With r2SCAN meta-GGA, we obtain for TiAl [C2/m] a unit cell volume (8 atoms) of 128.8 Å³.

Calculations on Al2La4O [I4/mmm] with HSE06 hybrid DFT yield a conventional cell volume (14 atoms) of 403.7 Å³.